Computed values

compound; symmetry; theory; CBM deformation potential E_def [eV]
BeZnSi2P4; I-4; strained cells' levels (r2SCAN, without spin-orbit coupling); 2.3
ZrSnSe4; Imm2; strained cells' levels (r2SCAN, without spin-orbit coupling); 3.0